compound & space group & case & theory & remark & result \\
\hline
Ba2RhSbO6 & Fm-3m & - & r2SCAN meta-GGA & - & DOS at the Fermi level 0.19 per eV per atom \\
Ba2BiCu2S5 & C2/m & (31-1) surface, ending in Cu over Ba & r2SCAN meta-GGA & - & perpendicular relaxation of the outermost copper atoms away from the slab's central plane -0.61 Å \\
T′-praseodymium cuprate & - & - & r2SCAN meta-GGA & - & electron effective mass in the ab plane 0.53 mₑ \\
Mg$_2$GeO$_4$ (magnesium orthogermanate) & Fddd & - & PET-OMat-S (machine-learned potential) & - & lowest zone-centre optic mode frequency (negative when imaginary) -56.19 cm^-1 \\
iron nickel platinum silicide Fe$_4$Ni$_3$PtSi$_{16}$ & P4/mmm & - & r2SCAN meta-GGA & - & energy above the lowest-energy combination of other phases 40 meV per atom; electronic DOS g(E$_F$) 0.33 per eV per atom \\
intermetallic Sc$_5$CoCu$_2$ & Pbam & - & r2SCAN meta-GGA & - & mean atomic volume 18.4 A^3/atom \\
Ba1 F1 Sb1 Zn1 & P4/nmm & holes & r²SCAN + SOC & The undoped crystal's own electrons and holes change the coefficient by 10 μV/K or more up to 10²⁰ per cm³ at 300 K, up to 10²⁰ at 600 K and up to 10²¹ at 900 K, and the second set's often at heavier doping and lower temperature too. Those values, of which some even have their sign reversed, hang on the overlap, and on giving electrons and holes the same relaxation time. r2SCAN can close a real gap & S (300 K, doping 1e+19 cm⁻³) -1 μV K⁻¹; S (300 K, doping 1e+20 cm⁻³) 40 μV K⁻¹; S (300 K, doping 1e+21 cm⁻³) 24 μV K⁻¹ \\
Y3AsO6 & Cmc21 & - & r2SCAN meta-GGA & - & energy above hull (E$_{hull}$) 72 meV per atom; energy of cohesion 6.42 eV per atom; volumetric mass density 5.13 g cm⁻³ \\
potassium zirconium oxide K$_4$Zr$_5$O$_{12}$ & P$\bar{3}$m1 & - & HSE06 hybrid DFT & - & calculated min. direct gap 4.64 eV; calculated energy gap including spin-orbit interaction 4.64 eV \\
Nb2V3Si4 & P21/c & - & r2SCAN meta-GGA & - & n(Nb 4d) per atom summed over filled states 4.5; Nb 4d-band center vs. E$_F$ (occupied states) -3.12 eV; n(V 3d) per atom summed over filled states 4.1; V 3d-band center vs. E$_F$ (occupied states) -2.33 eV; n(Si 3p) per atom summed over filled states 2.9; Si 3p-band center vs. E$_F$ (occupied states) -4.25 eV \\
zirconium tantalum nitride ZrTaN & P4/nmm & (001) slab & GGA-PBEsol & - & E$_{vac}$ − E$_F$ 3.06 eV \\
Ca3Ir2Ge3 & Cmcm & - & r2SCAN meta-GGA & - & imaginary dielectric function ε$_2$ (interband only) at 3 eV 9.0; imaginary dielectric function ε$_2$ (interband only) at 5 eV 7.0 \\
TbCrTeO6 & P-31c & gap: HSE06, wavelength: 193, thickness: 500 & an independent-particle absorption spectrum (r²SCAN+U, shifted to HSE06's gap) & 4f levels left out & calculated optical absorption edge minus bandgap 0.30 eV; optical constant n at 193 nm 2.69; optical birefringence at 193 nm 0.490 \\
sodium scandium rhodium oxide Na$_2$Sc$_2$RhO$_6$ & C2/m & - & r2SCAN meta-GGA & - & separation of the two highest valence bands in the VBM spin channel 0.18 eV \\
kesterite Cu$_2$MgSe$_4$Sn & - & Tm atom occupying a Cu lattice site, Wyckoff 2c, x = 0, y = 0.5, z = 0.25, in the chemical potential limit that most favors the defect & r²SCAN with HSE06 band edges & further charges may be stable & formation energy ΔE$_f$ with the Fermi level at the center of the bandgap 1.88 eV \\
sodium calcium protactinium oxide NaCaPaO$_4$ & Imma & - & r²SCAN shifted to the HSE06 gap & - & direct absorption edge (α = 1 μm⁻¹) 5.41 eV; calculated excess of the optical onset over the energy gap 0.16 eV; direct absorption edge (α = 10 μm⁻¹) 6.33 eV; direct optical absorption coefficient α at λ = 589 nm 0.00 per μm; theoretical maximum power conversion efficiency of a 0.5 μm thick solar cell from direct absorption 0.0 % \\
intermetallic Ti$_4$Al$_2$Bi & Fmmm & - & r2SCAN meta-GGA & - & shear modulus G 38 GPa; Young modulus 97 GPa \\
β-gallium sesquioxide & C2/m & In$_{\mathrm{Ga}}$-Al$_{\mathrm{Ga}}$ associate & HSE06 hybrid DFT & - & association energy for Fermi level at the host's own trapped hole's level (isolated defects minus complex) 0.03 eV; association energy for Fermi energy at mid-gap (isolated defects minus complex) 0.03 eV; association energy for Fermi energy at the conduction band edge (isolated defects minus complex) 0.03 eV; association energy for neutral pair from neutral constituents (isolated defects minus complex) 0.03 eV \\
As$_2$Pd$_2$Pr & I4/mmm & (103) facet & r2SCAN meta-GGA & - & E$_{surf}$ 0.66 J/m² \\
As4 Be1 Mg1 Si2 & I$\bar{4}$ & - & r2SCAN meta-GGA & - & vibrational frequency with the highest IR intensity 437 cm^-1; integrated IR intensity (strongest peak) 992 km/mol; total infrared intensity 2474 km/mol; highest polar LO phonon frequency 482 cm^-1 \\
intermetallic MgZrRhAl & F$\bar{4}$3m & - & r2SCAN meta-GGA & - & avg. Bader vol. (Mg) 5.6 Å3; avg. Bader vol. (Zr) 15.5 Å3; avg. Bader vol. (Rh) 29.7 Å3; avg. Bader vol. (Al) 15.6 Å3 \\
Ti3Ni3PdAs4 & Pm & - & r2SCAN meta-GGA & - & mean atomic volume 15.1 A^3/atom \\
Li1 O5 Te1 V1 & P2$_1$2$_1$2$_1$ & point defect Mo$_{\mathrm{V}}$ & r²SCAN with HSE06 band edges & further charges may be stable & no. of unpaired e⁻ (charge +1) 0.00; no. of unpaired e⁻ (charge 0) 1 \\
manganese gallium silicide Mn$_2$GaSi & I4mm & - & r2SCAN meta-GGA & - & bulk modulus K 118 GPa \\